Calculated properties

* RbNaMg2P2 [P4mm]: PBEsol lowest optical phonon at the zone centre (negative if imaginary) 86.45 cm⁻¹
* Y3Ta2N5O2 [I4/mmm], external pressure of 5 GPa: HSE06 computed smallest direct gap 1.368 eV